{"compound": "Ag3NiBr2F6", "space_group": "C2/m", "method": "HSE06", "calculated direct band gap [eV]": 0.88}
{"compound": "MnF3", "space_group": "C2/c", "method": "GW (G0W0 from HSE06)", "calculated direct band gap [eV]": 4.13, "calculated band gap including spin-orbit coupling [eV]": 4.13, "energy separation between the spin-up and spin-down valence band maxima [eV]": 3.19, "CBM splitting between the two spin channels [eV]": 2.44, "quasiparticle weight at the valence band maximum": 0.76, "quasiparticle residue at the bottom of the conduction band": 0.76}